DFT (r2SCAN) gives Fe5CoGe6 (100) in P2/m (terminated by 0.5 Ge (out of FeGe3), with half a layer of FeCo, FeGe2.5 (out of FeGe3) and 2 Fe beneath) an outer atoms move out from slab middle (Ge) of -0.22 Å.
hybrid DFT (HSE06) gives Pd2IrO6 in Pnnm a calculated gap of one spin of 0.89 eV.
DFT (r2SCAN) gives YAu3Al2 in Cmmm a states at Fermi level with spin-orbit coupling of 0.36 per eV per atom.
DFT (r2SCAN) gives CoAuSe2 in P63/mmc a mean Bader charge (Co) of 0.61 e, a mean Bader charge (Au) of 0.04 e and a mean Bader charge (Se) of -0.33 e.
r²SCAN+rVV10 predicts that glassy Ag19Ge30Te51 (remark: a learned potential made the glass) has a harmonic heat capacity (500 K) of 0.230 J/(g K) and a harmonic heat capacity (600 K) of 0.231 J/(g K).
DFT (r2SCAN) predicts that Ba2InOsO6 in Fm-3m (at T = 600 K) has a cubic forces at classical thermal displacements percent of harmonic of 25, a four phonon percent of heat carrying phonons scattering of 25 and a tunnelling percent of conductivity of 16.
DFT (r2SCAN) predicts that HoZnSn2 in P4/nmm has a colour CIELAB (L*) of 80, a colour CIELAB (a*) of -1, a colour CIELAB (b*) of -3 and a colour CIELAB (C*) of 3.
DD-r²SCANH with spin-orbit coupling gives TaVO5 in P2_12_12_1 a calculated band gap of 4.54 eV.
DFT (r2SCAN) gives La2Ni3 in Cmcm a plasma frequency of 2.30 eV, a rms Fermi velocity of 2.32 ×10⁵ m/s, a resistivity times mean free path of 24.7 ×10⁻¹⁶ Ω m², a lowest plasma frequency of 1.60 eV, a highest plasma frequency of 2.74 eV and a resistivity times mean free path along best axis of 19.0 ×10⁻¹⁶ Ω m².
DFT (r2SCAN) gives Sr2CoPdN in P4/mmm an elastic constant (C11) of 122 GPa, an elastic constant (C12) of 34.3 GPa, an elastic constant (C13) of 28.5 GPa, an elastic constant (C33) of 231 GPa, an elastic constant (C44) of 21.8 GPa and an elastic constant (C66) of 33.5 GPa.
r²SCAN with HSE06 band edges predicts that S on Hg's site in Hg2ZnS3 in Cmc21 (remark: further charges may be stable) has a unpaired electrons (charge +2) of 0.00, a unpaired electrons (charge +1) of 1 and a unpaired electrons (charge 0) of 0.00.
DFT (r2SCAN) predicts that CdHgC2N4 in P-3m1 (3 + 3 superlattice) has a hole mass (harmonic mean over directions) of 1.541 m_e.